Computed values

At the r²SCAN+rVV10 level, P2Ru2S (P2_1, No. 4) shows a mean atomic volume of 14.4 Å^3/atom.